Computed values

According to DFT-r2SCAN, Ta3Si5P (C2) has a unit cell volume of 257.4 Å³ and a number of formula units Z of 2.